FeInGaF6 (C2)
functional: r²SCAN+U
elastic constant (C46): 4.8 GPa

Al$_2$In$_3$La$_2$ (C2/m, No. 12)
functional: DFT (r2SCAN)
elastic constant (C11): 107 GPa
elastic constant (C12): 37.5 GPa
elastic constant (C13): 36.0 GPa
elastic constant (C22): 113 GPa
elastic constant (C23): 41.0 GPa
elastic constant (C33): 89.1 GPa

Au$_2$Dy$_5$Sb (I4/mcm, No. 140)
functional: DFT (r2SCAN)
elastic constant (C11): 104 GPa
elastic constant (C12): 54.2 GPa
elastic constant (C13): 57.6 GPa
elastic constant (C33): 92.8 GPa
elastic constant (C44): 41.9 GPa
elastic constant (C66): 19.9 GPa

Ir2HfSi (Cmcm)
functional: DFT (r2SCAN)
elastic constant (C11): 315 GPa
elastic constant (C12): 219 GPa
elastic constant (C13): 223 GPa
elastic constant (C22): 372 GPa
elastic constant (C23): 124 GPa
elastic constant (C33): 485 GPa

SnNiF$_4$ (P$\bar{1}$, No. 2)
functional: r²SCAN+U
elastic constant (C11): 81.2 GPa
elastic constant (C12): 27.3 GPa
elastic constant (C13): 19.3 GPa
elastic constant (C22): 85.6 GPa
elastic constant (C23): 18.6 GPa
elastic constant (C33): 67.7 GPa

GaAg$_3$Mg$_2$ (P2/m, No. 10)
functional: DFT (r2SCAN)
elastic constant (C44): 38.4 GPa
elastic constant (C55): 12.7 GPa
elastic constant (C66): 53.7 GPa
elastic constant (C15): -0.8 GPa
elastic constant (C25): 0.1 GPa
elastic constant (C35): 0.0 GPa

MoLaB$_3$ (P2$_1$/m, No. 11)
functional: DFT (r2SCAN)
elastic constant (C11): 353 GPa
elastic constant (C12): 74.4 GPa
elastic constant (C13): 98.1 GPa
elastic constant (C22): 421 GPa
elastic constant (C23): 68.3 GPa
elastic constant (C33): 321 GPa

La$_2$SrSe$_4$ (I$\bar{4}$2d, No. 122)
functional: r²SCAN+rVV10
elastic constant (C11): 121 GPa
elastic constant (C12): 30.7 GPa
elastic constant (C13): 32.9 GPa
elastic constant (C33): 120 GPa
elastic constant (C44): 30.2 GPa
elastic constant (C66): 26.4 GPa

Al$_3$PdRhNiZr$_3$ (P$\bar{6}$, No. 174)
functional: DFT (r2SCAN)
elastic constant (C11): 234 GPa
elastic constant (C12): 91.5 GPa
elastic constant (C13): 130 GPa
elastic constant (C33): 186 GPa
elastic constant (C44): 88.2 GPa

Y3Zn4Si2 (C2/m)
functional: DFT (r2SCAN)
elastic constant (C11): 146 GPa
elastic constant (C12): 64.5 GPa
elastic constant (C13): 25.0 GPa
elastic constant (C22): 166 GPa
elastic constant (C23): 65.1 GPa
elastic constant (C33): 168 GPa

SnIrV (F$\bar{4}$3m, No. 216)
functional: DFT (r2SCAN)
elastic constant (C11): 257 GPa
elastic constant (C12): 142 GPa
elastic constant (C44): 57.0 GPa

InZr$_8$ (I4/mmm, No. 139)
functional: DFT (r2SCAN)
elastic constant (C11): 154 GPa
elastic constant (C12): 59.4 GPa
elastic constant (C13): 75.5 GPa
elastic constant (C33): 118 GPa
elastic constant (C44): 61.7 GPa
elastic constant (C66): 26.8 GPa

ZnSr$_2$Sb$_2$ (Cmc2$_1$, No. 36)
functional: r²SCAN+rVV10
elastic constant (C44): 18.0 GPa
elastic constant (C55): 30.1 GPa
elastic constant (C66): 35.0 GPa

CuC$_{10}$N$_3$H$_9$Cl$_2$ (C2, No. 5)
functional: r²SCAN+rVV10
elastic constant (C44): 10.4 GPa
elastic constant (C55): 6.5 GPa
elastic constant (C66): 5.2 GPa
elastic constant (C15): 4.1 GPa
elastic constant (C25): -1.8 GPa
elastic constant (C35): 3.0 GPa

SnGaZr$_2$ (P2$_1$/m, No. 11)
functional: DFT (r2SCAN)
elastic constant (C11): 224 GPa
elastic constant (C12): 57.3 GPa
elastic constant (C13): 77.7 GPa
elastic constant (C22): 197 GPa
elastic constant (C23): 86.2 GPa
elastic constant (C33): 160 GPa

PdHg$_2$Rb$_2$Br$_8$ (C2/m, No. 12)
functional: r²SCAN+rVV10
elastic constant (C44): 4.0 GPa
elastic constant (C55): 9.3 GPa
elastic constant (C66): 7.5 GPa
elastic constant (C15): 5.1 GPa
elastic constant (C25): 1.3 GPa
elastic constant (C35): 0.4 GPa